Calculated properties

Calculations on Ca2CuTa3N6 [#166] with r2SCAN+rVV10, for the best-conducting or the mean polarisation yield an Epl of the lowest plasmon mode (best-conducting or average polarization) of 1.48 eV.
Calculations on PtAlO2 [#166] with r2SCAN, for the best-conducting or the mean polarisation (remark: above a zero of ε1 at 2.20 eV that is too damped to count) yield an Epl of the lowest plasmon mode (best-conducting or average polarization) of 5.35 eV.